Formula  Space group  Theory  Maximal altermagnetic spin-splitting energy [eV]  avg. altermagnetic splitting ΔE_avg [eV]  Energy by which the lowest altermagnetic ordering is favored over its best non-AM competitor [meV per magnetic atom]
SrPrFe2O5F  Imm2  r²SCAN  0.26  0.026  84.2